{"formula": "Ca3MgTe4 (calcium magnesium telluride)", "sg": "No. 65", "xc": "r2SCAN", "net magnetization [μ_B/atom]": 0.00}
{"formula": "C10H9BrO2", "sg": "No. 2", "xc": "r2SCAN+rVV10", "convex hull distance ΔE_hull [meV per atom]": 214, "cohesive energy E_c [eV per atom]": 4.97, "ρ_calc [g/cm³]": 1.83}
{"formula": "In2GaAlTe4", "sg": "C2", "xc": "LDA", "remark": "without LO-TO splitting", "highest optical phonon frequency at Γ [cm^-1]": 314}
{"formula": "Pca2_1 HfO2 (100)/P-42_1m AgYTe2 (001) interface", "xc": "r2SCAN+rVV10", "W_sep [J m-2]": 0.750, "shortest film–substrate distance [Å]": 2.31, "interface dipole Δ [eV]": -0.276}
{"formula": "C40H24F4N2O8Ru2", "sg": "No. 2", "xc": "r2SCAN+rVV10", "saturation magnetisation μ_0M_s [T]": 0.025, "spin polarisation at the Fermi level [%]": -100}
{"formula": "Zn32Ta15VO72 (zinc tantalum vanadium oxide)", "sg": "No. 143", "xc": "r2SCAN", "ρ_calc [g/cm³]": 7.64, "ΔE vs. competing phases [meV per atom]": 33, "cohesive energy E_c [eV per atom]": 5.41}
{"formula": "Bi2CmO4I", "sg": "No. 123", "xc": "r2SCAN", "in-plane (ab) electron effective mass [m_e]": 0.19, "c-axis electron effective mass [m_e]": 0.55}
{"formula": "TmRu2Ge2 (thulium ruthenium germanide)", "sg": "No. 139", "xc": "r2SCAN", "volume-specific absorption cross-section σ_abs/V of a small sphere in H₂O (400–700 nm) [μm²/μm³]": 16, "volume-specific absorption cross-section σ_abs/V of a small sphere in H₂O (700–1350 nm) [μm²/μm³]": 8.1}
{"formula": "MgPd2ZnAl2", "sg": "P-3m1", "xc": "r2SCAN", "CIELAB lightness L*": 82, "CIELAB a*": 0.00, "CIELAB b*": -3, "CIELAB chroma": 3}
{"formula": "Bi2Ta3V3S12", "sg": "Amm2", "xc": "HSE06", "calculated E_g (direct) [eV]": 0.46, "ρ_calc [g/cm³]": 6.09, "ΔE vs. competing phases [meV per atom]": 101}
{"formula": "calcium silicon nitride (CaSiN2)", "sg": "No. 122", "xc": "r2SCAN", "remark": "signs depend on the cell's orientation", "second-order NLO tensor element d14 [pm/V]": 5.41}
{"formula": "TlZn4Sb3O12", "sg": "R3", "xc": "r2SCAN", "electric field gradient (EFG) V_zz at thallium nuclei [×10²¹ V/m²]": 7.80, "EFG asymmetry parameter η at the Tl site": 0.00, "electric field gradient (EFG) V_zz at antimony nuclei [×10²¹ V/m²]": -5.02, "EFG asymmetry parameter η at the Sb site": 0.76, "size of the Sb NMR quadrupolar coupling C_Q [MHz]": 65.9, "max. NQR freq. (Sb) [MHz]": 18.1}
{"formula": "S6 Si1 W2", "sg": "No. 164", "xc": "r2SCAN+rVV10", "K_0 [GPa]": 56}
{"formula": "MgAu4In", "sg": "Cmmm", "xc": "r2SCAN", "ε_2^inter(3 eV)": 6.7, "ε_2^inter(5 eV)": 4.3}
{"formula": "sodium hydroxide (NaOH)", "sg": "No. 160", "xc": "BLYP", "remark": "doubtful: the cell is unstable against strain in DFT", "elastic stiffness constant C11 [GPa]": 25.06, "elastic stiffness constant C12 [GPa]": 39.47, "elastic stiffness constant C13 [GPa]": 3.94, "elastic stiffness constant C33 [GPa]": 29.39, "elastic stiffness constant C44 [GPa]": 16.51}
{"formula": "Br1 Ca1 O2 Tl1", "sg": "No. 11", "xc": "r2SCAN", "electric field gradient (EFG) V_zz at thallium nuclei [×10²¹ V/m²]": -49.2, "EFG asymmetry parameter η at the Tl site": 0.49, "electric field gradient (EFG) V_zz at calcium nuclei [×10²¹ V/m²]": 3.43, "EFG asymmetry parameter η at the Ca site": 0.30, "size of the Ca NMR quadrupolar coupling C_Q [MHz]": 3.38, "max. NQR freq. (Ca) [MHz]": 0.719}
{"formula": "αII-vanadium oxyphosphate", "case": "Nd_V", "xc": "HSE06", "remark": "4f levels left out", "charge-state transition level (−1/−2) referenced to the VBM [eV]": 1.90, "charge-state transition level (−1/−2) under the CBM [eV]": 1.20}
{"formula": "RbCuPS4", "sg": "I4/mcm", "xc": "r2SCAN+rVV10", "size of the S NMR quadrupolar coupling C_Q [MHz]": 27.9, "max. NQR freq. (S) [MHz]": 14.7}
{"formula": "trirutile LiNbWO6", "case": "electron transport", "xc": "r2SCAN with spin–orbit coupling", "thermoelectric power at 300 K and a carrier density of 1e+18 cm⁻³ [μV/K]": -725, "thermoelectric power at 300 K and a carrier density of 1e+19 cm⁻³ [μV/K]": -528, "thermoelectric power at 300 K and a carrier density of 1e+20 cm⁻³ [μV/K]": -334, "thermoelectric power at 300 K and a carrier density of 1e+21 cm⁻³ [μV/K]": -162}
{"formula": "Pd (111) on a Li2CO3 (001) (zabuyelite type) substrate", "xc": "r2SCAN+rVV10 with HSE06 band edges", "Schottky barrier to the conduction band [eV]": 4.48}
{"formula": "ecandrewsite (zinc metatitanate)", "case": "Ge_Ti, 1 in 8", "measured": "undoped ZnTiO3 (R-3): band gap = 3.06 eV", "xc": "DD-r2SCANH", "calculated largest energy gap near the Fermi level [eV]": 5.358, "calculated ε(lowest unoccupied) − ε(highest occupied) [eV]": 5.358}
{"formula": "Ta2Se9 (tantalum selenide)", "sg": "No. 2", "xc": "HSE06", "calculated E_g (direct) [eV]": 1.27}
{"formula": "ordered CsMg0.5Zn0.5AgS2", "sg": "No. 21", "xc": "PBEsol", "calculated lowest direct band-gap energy E_dir [eV]": 2.212}
{"formula": "Ga2Al3Sb5", "sg": "I-4m2", "xc": "PBEsol", "cell volume per atom [Å^3/atom]": 28.9}
{"formula": "orthorhombic rubidium ferrite", "xc": "r2SCAN", "antiferromagnetic ordering temperature [K]": 1010, "T_MFA [K]": 1590, "paramagnetic Curie temperature θ_p [K]": -1500}
{"formula": "glassy Ge17Te63Se20", "xc": "r2SCAN+rVV10", "remark": "a learned potential made the glass; this method failed its lab check; its conductivities tend to be low", "thermal conductivity (Allen-Feldman, 100 K) [W m-1 K-1]": 0.116, "thermal conductivity (Allen-Feldman, 150 K) [W m-1 K-1]": 0.120, "thermal conductivity (Allen-Feldman, 200 K) [W m-1 K-1]": 0.121, "thermal conductivity (Allen-Feldman, 250 K) [W m-1 K-1]": 0.122, "thermal conductivity (Allen-Feldman, 400 K) [W m-1 K-1]": 0.122, "thermal conductivity (Allen-Feldman, 500 K) [W m-1 K-1]": 0.123}
{"formula": "Sc2MnRh3", "sg": "P-3m1", "xc": "r2SCAN", "net magnetization [μ_B/atom]": 0.76}
{"formula": "ordered Sn0.5Ge0.25Si0.25", "sg": "No. 122", "xc": "r2SCAN", "cell volume per atom [Å^3/atom]": 27.9}
{"formula": "LuScIn4S8 (lutetium scandium indium sulfide)", "sg": "No. 12", "xc": "PBEsol", "enthalpy of formation [eV per atom]": -1.02}
{"formula": "ScAu3", "sg": "Pmmn", "xc": "r2SCAN", "closest Au–Au contact distance [Å]": 2.88, "closest Sc–Au contact distance [Å]": 2.88}
{"formula": "C1 N3 Ta2 V2", "sg": "No. 156", "xc": "MACE-MPA-0 (machine-learned potential)", "cell volume per atom [Å^3/atom]": 10.0}
{"formula": "Zr2Pt9Cu intermetallic", "sg": "No. 123", "xc": "r2SCAN", "Zr 4d orbital occupancy per atom": 2.9, "DOS-weighted average of E − E_F over occupied Zr 4d states [eV]": -3.74, "Pt 5d orbital occupancy per atom": 8.9, "DOS-weighted average of E − E_F over occupied Pt 5d states [eV]": -3.51, "Cu 3d orbital occupancy per atom": 9.8, "DOS-weighted average of E − E_F over occupied Cu 3d states [eV]": -1.97}